Calculated properties

Crystal	Symmetry	Theory	Remark	Result
Au2Mg3Sc	Pmc2_1	r2SCAN	-	unit cell volume 236.6 Å³; number of formula units Z 2
MnNaTe2	P312	r2SCAN	-	unit cell volume 322.8 Å³; number of formula units Z 3
Ti8C5	R-3m	PBEsol	-	unit cell volume (hexagonal axes, Z = 3) 470.9 Å³
Ca6N3H2I	P-3m1	r2SCAN+rVV10	-	unit cell volume (12 atoms) 215.5 Å³
cubic perovskite TiBaO3	-	PBEsol	-	unit cell volume (5 atoms) 62.55 Å³; volume per atom 12.51 Å³
Zn8S3Se3Te2	P3m1	PET-OMat-S (machine-learned potential)	-	unit cell volume 380.0 Å³; number of formula units Z 1
A15 GaMo3	-	LDA	-	unit cell volume (Z = 2) 116.1 Å³
SnRbCsI6	F-43m	revTPSS	-	unit cell volume 1645 Å³; number of formula units Z 4; volume per atom 45.71 Å³
Au3Pd3V2	Fmmm	PBEsol	-	unit cell volume 488.5 Å³; number of formula units Z 4
NiBaO2	P3_121	rigid-ion Morse (force field)	-	unit cell volume (Z = 3) 207.1 Å³
SrMn2NAs	Cmcm	HSE06	doubtful: it relaxed to a cell whose proportions differ from the given one's by over 8%	unit cell volume (20 atoms) 360.8 Å³; volume per atom 18.04 Å³
Ge2SeTe	P21/m	rev-vdW-DF2	-	unit cell volume 204.9 Å³; number of formula units Z 2
V3CsTeSe2	P2_1/m	r2SCAN+D4	-	unit cell volume 372.7 Å³; number of formula units Z 2
Zn3Pt	I4/mmm	LDA	-	unit cell volume 104.7 Å³; number of atoms in the cell 8
ReCrO6	P4/mmm	PET-MAD-S 1.6 (machine-learned potential)	-	unit cell volume (Z = 1) 99.33 Å³
GaLiSe2	P4_12_12	r2SCAN+rVV10	-	unit cell volume (16 atoms) 382.4 Å³
Ag2MgSiS4	P-42m	LDA	-	unit cell volume 165.9 Å³; number of formula units Z 1; volume per atom 20.74 Å³
AgCl	P6_3mc	GFN1-xTB (tight binding)	-	unit cell volume (4 atoms) 110.7 Å³
TiSiC2	P3m1	PBE	-	unit cell volume 47.29 Å³; number of formula units Z 1; volume per atom 11.82 Å³
RbVCl6	C2/m	TM	-	unit cell volume (16 atoms) 440.4 Å³
NiFeB2	Pmn2_1	SevenNet-0 (machine-learned potential)	-	unit cell volume (Z = 2) 64.22 Å³
Pd5Y2Ge2	P4/mmm	LDA	-	unit cell volume (Z = 1) 151.1 Å³
NbPb2ScO6	Amm2	r2SCAN	-	unit cell volume (20 atoms) 280.0 Å³; volume per atom 14.00 Å³
In3AlGa2N6	Cm	PBE	-	unit cell volume (24 atoms) 325.6 Å³